Q: What does HSE06 + spin-orbit coupling give for holes in cesium triborate (CsB3O5) (P2_12_12_1) (remark: The holes are so heavy that they may hop rather than move in bands, which the calculation assumes)?
A: The thermoelectric power at 600 K and a carrier density of 1e+18 cm⁻³ is 819 μV/K, the thermoelectric power at 600 K and a carrier density of 1e+19 cm⁻³ is 621 μV/K, the thermoelectric power at 600 K and a carrier density of 1e+20 cm⁻³ is 423 μV/K and the thermoelectric power at 600 K and a carrier density of 1e+21 cm⁻³ is 225 μV/K.

Task: estimate the HSE06 + spin-orbit coupling result for electrons in barium tungstate (BaWO4) (Cmcm).
Answer: peak τ-scaled power factor σS²/τ at 300 K 7.5 ×10¹⁰ W/(m K² s), peak τ-scaled power factor σS²/τ at 600 K 20 ×10¹⁰ W/(m K² s) and peak τ-scaled power factor σS²/τ at 900 K 34 ×10¹⁰ W/(m K² s)

Q: What does DFT-PBEsol give for ordered ZnS0.2Se0.8 (R3m) (remark: doubtful)?
A: The c-axis κ_lat at 300 K is 12.15 W m-1 K-1.

Task: estimate the BEEF-vdW result for L21 MgNi2Sb.
Answer: lowest optical-branch frequency at the BZ center (negative for an imaginary mode) 104.8 cm⁻¹